Computed values

InBr (indium monobromide) (Cmcm)
functional: r2SCAN+rVV10
indium 5s occupation number per atom: 1.7
barycentre of the filled part of the In 5s band referenced to the valence band edge E$_{v}$: -3.49 eV
indium 5p occupation number per atom: 1.0
bromine 4p occupation number per atom: 5.3
barycentre of the filled part of the Br 4p band referenced to the valence band edge E$_{v}$: -3.45 eV

Rb$_{2}$MgH$_{3}$F (Immm)
functional: r²SCAN
rubidium 4p occupation number per atom: 6.0
barycentre of the filled part of the Rb 4p band referenced to the valence band edge E$_{v}$: -10.18 eV
hydrogen 1s occupation number per atom: 1.7
barycentre of the filled part of the H 1s band referenced to the valence band edge E$_{v}$: -1.08 eV
fluorine 2p occupation number per atom: 5.9
barycentre of the filled part of the F 2p band referenced to the valence band edge E$_{v}$: -4.46 eV